Simulation summary

trigonal Ni4Cu5Sn3 [P3m1], ε_biax = +0.5% in the (11-20) plane
functional: HSE06
electronic DOS in a window of about ±0.4 eV centered on the Fermi energy: 0.328 states/eV per atom
strain energy Es: 0.472 meV atom⁻¹
average in-plane normal stress (+ tensile, − compressive): 1.107 GPa

Ag3VSe2S2 [Cmm2], electrons
functional: r2SCAN with spin–orbit coupling
remark: The undoped crystal's own electrons and holes change the coefficient by 10 μV/K or more up to 10¹⁸ per cm³ at 600 K and up to 10²⁰ at 900 K, and the second set's often at heavier doping and lower temperature too. Those values, of which some even have their sign reversed, hang on the gap, and on giving electrons and holes the same relaxation time. r2SCAN usually makes a gap too narrow. HSE06 gives these bands a gap of 1.57 eV; The electrons are so heavy that they may hop rather than move in bands, which the calculation assumes
(PF/τ)_max (300 K): 26 ×10¹⁰ W/(m K² s)
(PF/τ)_max (600 K): 29 ×10¹⁰ W/(m K² s)
(PF/τ)_max (900 K): 26 ×10¹⁰ W/(m K² s)

Rb2K3InBr6 [C2/m]
functional: r2SCAN+rVV10
occupation n_5p per In atom: 0.8
occupation n_4p per Br atom: 5.7
occupied Br 4p band center relative to the valence band maximum: -1.76 eV

(10-11) rhombohedral Mo6Ni7 surface [R-3m], 8.0 Å slab
functional: r2SCAN
WF: 4.45 eV

trigonal Be3PbS3Se [P3m1]
functional: SevenNet-0+D3(BJ) (machine-learned potential)
formation enthalpy: -0.80 eV per atom

In2C4As2N2H16S7 [C2/c]
functional: r2SCAN+rVV10
crystallographic density Dx: 2.55 g/cc
energy relative to the most stable decomposition products: 33 meV atom⁻¹
atomisation energy per atom: 3.67 eV per atom

HfTe2 [Fd-3m], (100) surface
functional: r2SCAN
remark: on (100), nearest to Hf and Te
E_ads(dissociated CH4, adjacent fragments, r2SCAN): 1.17 eV

monoclinic In7GaAs6Sb2 [Pm], neutral O_i, calculated in a cell of 32 atoms
functional: r2SCAN
largest displacement of a host atom: 0.581 Å

Gd3Mg3HgGa2 [P-62m], 155Gd Mössbauer spectrum
functional: r2SCAN
isomer shift δ at the Gd site referred to a source embedded in SmPd3: 0.40 mm/s
(Vxx − Vyy)/Vzz at the Gd site: 0.88

trigonal Ta4CN [P-3m1]
functional: SevenNet-l3i5 (machine-learned potential)
softest optical mode frequency at q = 0 (negative if unstable): 56.59 cm⁻¹

monoclinic C6H4Ag2N4 [P21/c]
functional: r2SCAN+rVV10
elastic modulus c46: 9.6 GPa

LaRhSiN [P4/nmm], neutral La vacancy, 32-atom cell, from the pure elements
functional: r2SCAN
formation energy E_f: 4.56 eV

Cu2MgSiSe2S2 [Fmm2], electrons
functional: HSE06 with spin–orbit coupling
(PF/τ)_max (300 K): 6.5 ×10¹⁰ W/(m K² s)
(PF/τ)_max (600 K): 24 ×10¹⁰ W/(m K² s)
(PF/τ)_max (900 K): 49 ×10¹⁰ W/(m K² s)

spinel MnIn2O4, temperature: 300, grain: 50
functional: r2SCAN+U
remark: without scattering by spins
r2SCAN+U Boltzmann-transport lattice thermal conductivity κl along the highest-κ direction at room temperature: 20.01 W/(m·K)
average lattice thermal conductivity of the isotopically pure crystal at room temperature (BTE, r2SCAN+U): 20.03 W/(m·K)
BTE-calculated LTC along the a axis at room temperature using r2SCAN+U: 20.01 W/(m·K)
b-axis κL at room temperature from the phonon BTE with r2SCAN+U: 20.01 W/(m·K)
c-axis lattice thermal conductivity at room temperature from the Boltzmann transport equation with r2SCAN+U: 20.01 W/(m·K)

triclinic ZnInGaSe3S [P1]
functional: r2SCAN+rVV10 shifted to the HSE06 gap
computed offset of the absorption onset above the band gap: 0.05 eV
energy at which direct absorption first reaches 10 per micrometre: 3.39 eV
α_direct at λ = 589 nm: 0.00 per μm
maximum theoretical PV efficiency for a 0.5-micrometer-thick absorber (direct absorption only): 12.8 %

Ba2YGaS5 [P-1], electrons
functional: HSE06 with spin–orbit coupling
thermoelectric power at 900 K and a carrier density of 1e+18 cm⁻³: -577 μV K⁻¹
thermoelectric power at 900 K and a carrier density of 1e+19 cm⁻³: -380 μV K⁻¹
thermoelectric power at 900 K and a carrier density of 1e+20 cm⁻³: -191 μV K⁻¹